DFT results

r²SCAN gives VCo2B4 in Immm an E$_{hull}$ of 0.0 meV/atom, an atomization energy per atom of 6.07 eV per atom, a D(E$_{F}$) of 0.30 per eV per atom, a γ$_{band}$ of 4.97 mJ/(mol K²) and a crystallographic density D$_{x}$ of 6.55 g/cm^3.

r²SCAN predicts that Nb$_{2}$Cr$_{3}$Ir in P6$_{3}$/mmc has an E$_{hull}$ of 155 meV/atom, an atomization energy per atom of 5.18 eV per atom, a D(E$_{F}$) of 0.82 per eV per atom, a γ$_{band}$ of 11.52 mJ/(mol K²), a crystallographic density D$_{x}$ of 10.09 g/cm^3 and a formation energy E$_{f}$ calculated with spin–orbit coupling (SOC) of -0.115 eV per atom.

r²SCAN predicts that ordered ScRh$_{2}$In$_{0.5}$Al$_{0.5}$ in P4/mmm has an E$_{hull}$ of 7 meV/atom, an atomization energy per atom of 5.51 eV per atom, a D(E$_{F}$) of 0.15 per eV per atom, a γ$_{band}$ of 1.44 mJ/(mol K²) and a crystallographic density D$_{x}$ of 8.58 g/cm^3.

r²SCAN predicts that CuAu$_{4}$Al in Cmmm has an E$_{hull}$ of 62 meV/atom, an atomization energy per atom of 3.66 eV per atom, a D(E$_{F}$) of 0.30 per eV per atom, a γ$_{band}$ of 4.32 mJ/(mol K²), a crystallographic density D$_{x}$ of 14.19 g/cm^3 and a formation energy E$_{f}$ calculated with spin–orbit coupling (SOC) of -0.144 eV per atom.

r²SCAN predicts that TiW in P4/nmm has an E$_{hull}$ of 60 meV/atom, an atomization energy per atom of 6.32 eV per atom, a D(E$_{F}$) of 0.84 per eV per atom, a γ$_{band}$ of 3.96 mJ/(mol K²), a crystallographic density D$_{x}$ of 11.72 g/cm^3 and a formation energy E$_{f}$ calculated with spin–orbit coupling (SOC) of 0.020 eV per atom.

r²SCAN predicts that CaIr$_{2}$As$_{2}$ in P4/nmm has an E$_{hull}$ of 70 meV/atom, an atomization energy per atom of 5.07 eV per atom, a D(E$_{F}$) of 0.35 per eV per atom, a γ$_{band}$ of 4.10 mJ/(mol K²), a crystallographic density D$_{x}$ of 10.6 g/cm^3 and a formation energy E$_{f}$ calculated with spin–orbit coupling (SOC) of -0.646 eV per atom.

r²SCAN gives Ca$_{4}$RhAu in P4/mmm an E$_{hull}$ of 67 meV/atom, an atomization energy per atom of 3.32 eV per atom, a D(E$_{F}$) of 0.33 per eV per atom, a γ$_{band}$ of 4.62 mJ/(mol K²), a crystallographic density D$_{x}$ of 4.42 g/cm^3 and a formation energy E$_{f}$ calculated with spin–orbit coupling (SOC) of -0.458 eV per atom.

r²SCAN gives La$_{2}$TiPt$_{4}$Sn$_{3}$ in P$\bar{4}$m2 an E$_{hull}$ of 82 meV/atom, an atomization energy per atom of 5.48 eV per atom, a D(E$_{F}$) of 0.60 per eV per atom, a γ$_{band}$ of 14.2 mJ/(mol K²), a crystallographic density D$_{x}$ of 10.93 g/cm^3 and a formation energy E$_{f}$ calculated with spin–orbit coupling (SOC) of -0.959 eV per atom.

r²SCAN predicts that Ni5P in C2/m has an E$_{hull}$ of 61 meV/atom, an atomization energy per atom of 4.67 eV per atom, a D(E$_{F}$) of 0.91 per eV per atom, a γ$_{band}$ of 12.84 mJ/(mol K²) and a crystallographic density D$_{x}$ of 8.56 g/cm^3.

r²SCAN gives Y$_{4}$In$_{5}$S$_{13}$ in Pbam an E$_{hull}$ of 54 meV/atom, an atomization energy per atom of 4.49 eV per atom, a D(E$_{F}$) of 0.15 per eV per atom, a γ$_{band}$ of 7.9 mJ/(mol K²) and a crystallographic density D$_{x}$ of 4.56 g/cm^3.

r²SCAN gives ScRhPdPt in Pmmm an E$_{hull}$ of 42 meV/atom, an atomization energy per atom of 5.66 eV per atom, a D(E$_{F}$) of 1.01 per eV per atom, a γ$_{band}$ of 9.48 mJ/(mol K²), a crystallographic density D$_{x}$ of 12.12 g/cm^3 and a formation energy E$_{f}$ calculated with spin–orbit coupling (SOC) of -0.842 eV per atom.

r²SCAN predicts that PaGe3 in Pm-3m has an E$_{hull}$ of 0.0 meV/atom, an atomization energy per atom of 4.91 eV per atom, a D(E$_{F}$) of 0.64 per eV per atom, a γ$_{band}$ of 6.00 mJ/(mol K²), a crystallographic density D$_{x}$ of 9.68 g/cm^3 and a formation energy E$_{f}$ calculated with spin–orbit coupling (SOC) of -0.413 eV per atom.

r²SCAN predicts that Y$_{2}$RuGa$_{8}$ in P4/mmm has an E$_{hull}$ of 45 meV/atom, an atomization energy per atom of 3.91 eV per atom, a D(E$_{F}$) of 0.27 per eV per atom, a γ$_{band}$ of 7.0 mJ/(mol K²) and a crystallographic density D$_{x}$ of 6.86 g/cm^3.

r²SCAN predicts that Sr$_{6}$ZnGa$_{2}$ in Immm has an E$_{hull}$ of 59 meV/atom, an atomization energy per atom of 2.21 eV per atom, a D(E$_{F}$) of 0.71 per eV per atom, a γ$_{band}$ of 14.94 mJ/(mol K²) and a crystallographic density D$_{x}$ of 3.50 g/cm^3.

r²SCAN predicts that ZrNbHgC in P$\bar{3}$m1 has an E$_{hull}$ of 42 meV/atom, an atomization energy per atom of 5.60 eV per atom, a D(E$_{F}$) of 0.36 per eV per atom, a γ$_{band}$ of 3.44 mJ/(mol K²), a crystallographic density D$_{x}$ of 9.73 g/cm^3 and a formation energy E$_{f}$ calculated with spin–orbit coupling (SOC) of -0.583 eV per atom.

r²SCAN gives VMnCoIr in Pmmm an E$_{hull}$ of 62 meV/atom, an atomization energy per atom of 5.27 eV per atom, a D(E$_{F}$) of 0.48 per eV per atom, a γ$_{band}$ of 4.48 mJ/(mol K²), a crystallographic density D$_{x}$ of 11.34 g/cm^3 and a formation energy E$_{f}$ calculated with spin–orbit coupling (SOC) of -0.334 eV per atom.